| Crystal | Symmetry | Case | observed | Method | Result |
|---|---|---|---|---|---|
| BaSi2 | P4_332, #212 | palladium substituting for silicon, 1 in 16 | undoped BaSi2 (orthorhombic BaSi2 type, Pnma): band gap 1.3 eV (300 K, indirect) | HSE06 | calculated widest band gap in the vicinity of the Fermi level 0.271 eV; calculated electronic gap between occupied and empty levels 0.000 eV |
| CsSnIBr2 | P4/mmm | - | - | r2SCAN+rVV10 | E_hull 20 meV atom⁻¹; atomisation energy per atom 2.97 eV/atom; D_calc 4.34 g/cm^3; formation energy per atom including spin-orbit coupling -1.231 eV/atom |
| Li3Ca2USe6 | C2/m, #12 | - | - | r2SCAN | F_vib(50 K) 27 meV atom⁻¹; F_vib(100 K) 23 meV atom⁻¹; F_vib(200 K) 2 meV atom⁻¹; F_vib(298 K) -30 meV atom⁻¹; F_vib(600 K) -172 meV atom⁻¹; F_vib(1000 K) -420 meV atom⁻¹ |
| Pd5AlSi | P4/mmm | (101) surface, ending in Pd over Pd and Pd | - | r2SCAN | work function Φ 4.4 eV |
| TlBeCrTe3 | P2_1/m, #11 | - | - | HSE06 | calculated Eg^dir 1.20 eV |
| MnFe2Si | P4/mmm, #123 | - | - | PET-OMat-S (machine-learned potential) | E − E(Fm-3m ordering) 110.4 meV atom⁻¹ |
| Ru2Zn3Sn2 | Pnma | - | - | r2SCAN | reflectivity for light of wavelength 450 nm 44 %; reflectivity for light of wavelength 550 nm 44 %; reflectivity for light of wavelength 633 nm 42 %; reflectivity for light of wavelength 650 nm 42 % |
| beta-CaB4O7 | - | boron vacancy defect, site 4b at 0.25 0.82 0.02 | - | HSE06 | charge-state transition level (-/2-) referenced to the VBM 2.86 eV; charge-state transition level (-/2-) under the CBM 5.73 eV; charge-state transition level (2-/3-) referenced to the VBM 2.98 eV; charge-state transition level (2-/3-) under the CBM 5.61 eV |